First-principles data

Task: estimate the DFT-r2SCAN result for Ag3Fe3Ga2Se8 (space group P-4).
Answer: total spin moment 0.00 μB per formula unit

Q: What does DFT (LDA) give for Co12PdRu3 (space group P-6m2) (remark: another spin order may be lower)?
A: The total spin moment is 16.11 μB per formula unit.

Q: What does WC give for L11 PtCo?
A: The total spin moment is 2.12 μB per formula unit.

Task: estimate the r2SCAN+rVV10 result for Ra2OI2 (space group Cm, #8).
Answer: total spin moment 0.00 μB per formula unit

Task: estimate the DFT-r2SCAN result for Ba3Ta4O12 (space group Im-3m).
Answer: total spin moment 0.00 μB per formula unit

Q: What does r2SCAN+rVV10 give for In4SbS8 (space group Cm) (remark: the magnetic order is undecided)?
A: The total spin moment is 0.99 μB per formula unit.

Q: What does DFT-HSE06 give for Sr2Sn intermetallic (space group Pnma, #62)?
A: The total spin moment is 0.00 μB per formula unit.

Q: What does r2SCAN+U give for the lead nickel uranium oxide PbNiUO6 (space group P312, #149)?
A: The total spin moment is 0.00 μB per formula unit.